orthorhombic NiYGe₃ (Cmmm), compare: mixture by PBEsol against the same mixture relaxed again → ΔE vs. competing-phase mixture (PBEsol) -34 meV atom⁻¹